DFT results

[r2SCAN] Ag2GeS3 [No. 36]: valence band edge slope dE_v/dT at room temperature with fixed lattice parameters = -0.08 meV/K, shift of the valence band top due to zero-point vibrations in a fixed cell = 37 meV, fixed-lattice ΔE_VBM(300 K) = 3 meV